Calculated properties

According to r²SCAN+rVV10, Ba2CuO2Br in R-3m, No. 166 has a heat capacity C_v at 50 K of 57.6 J/(mol K), a heat capacity C_v at 100 K of 93.6 J/(mol K), a heat capacity C_v at 200 K of 122.4 J/(mol K), a heat capacity C_v at 298 K of 134.4 J/(mol K), a heat capacity C_v at 600 K of 145.2 J/(mol K) and a heat capacity C_v at 1000 K of 148.2 J/(mol K).